DFT results

According to r2SCAN meta-GGA, orthorhombic YCuSnS₃ (space group Cmcm) has a field gradient Vzz (Sn) of -4.07 ×10²¹ V/m² and a field gradient's asymmetry (Sn) of 0.75.

According to r2SCAN meta-GGA, YbFe6Ge6 (space group P6/mmm) has a field gradient Vzz (Fe) of -3.36 ×10²¹ V/m² and a field gradient's asymmetry (Fe) of 0.79.

At the r2SCAN+rVV10 level, orthorhombic Cs₂CoS₂ (space group Ibam) shows a field gradient Vzz (Cs) of -5.99 ×10²¹ V/m², a field gradient's asymmetry (Cs) of 0.23, a quadrupole coupling size (Cs) of 0.497 MHz, a highest NQR line (Cs) of 0.106 MHz, a field gradient Vzz (Co) of -2.47 ×10²¹ V/m² and a field gradient's asymmetry (Co) of 0.45.

According to r2SCAN meta-GGA, tetragonal VNiZn (space group I4mm) has a field gradient Vzz (V) of 2.51 ×10²¹ V/m², a field gradient's asymmetry (V) of 0.15, a quadrupole coupling size (V) of 3.16 MHz, a highest NQR line (V) of 0.675 MHz, a field gradient Vzz (Ni) of 0.28 ×10²¹ V/m² and a field gradient's asymmetry (Ni) of 0.52.

According to r2SCAN meta-GGA, monoclinic tribarium tungstate (space group P2₁/c) has a field gradient Vzz (W) of 3.83 ×10²¹ V/m² and a field gradient's asymmetry (W) of 0.80.

At the r2SCAN+rVV10 level, RbAgHfTeSe2 (space group P21/m) shows a field gradient Vzz (Hf) of -9.51 ×10²¹ V/m², a field gradient's asymmetry (Hf) of 0.84, a quadrupole coupling size (Hf) of 775 MHz, a highest NQR line (Hf) of 154 MHz, a field gradient Vzz (Te) of 22.5 ×10²¹ V/m² and a field gradient's asymmetry (Te) of 0.02.

According to r2SCAN meta-GGA, Zr3Co2Si4 (space group C2/m) has a field gradient Vzz (Co) of 5.16 ×10²¹ V/m², a field gradient's asymmetry (Co) of 0.77, a quadrupole coupling size (Co) of 52.4 MHz and a highest NQR line (Co) of 10.5 MHz.

According to r2SCAN meta-GGA, orthorhombic Nb₅Te (space group Cmmm) has a field gradient Vzz (Te) of -12.1 ×10²¹ V/m² and a field gradient's asymmetry (Te) of 0.31.